Simulation summary

[DFT (r2SCAN)] Pt3In7 (space group Im-3m): superconducting Tc (mu* = 0.10) = 0.00 K, superconducting Tc (mu* = 0.16) = 0.00 K
[DFT (r2SCAN)] Ca3Ni7Zn2 (space group R-3m): superconducting Tc (mu* = 0.10) = 0.00 K, superconducting Tc (mu* = 0.16) = 0.00 K
[PBEsol with spin–orbit coupling] Nb3AsTe3 (space group P63/m): superconducting Tc (mu* = 0.10) = 0.00 K, superconducting Tc (mu* = 0.16) = 0.00 K
[PBEsol with spin–orbit coupling] A15 V3Sb: superconducting Tc (mu* = 0.10) = 0.60 K, superconducting Tc (mu* = 0.16) = 0.00 K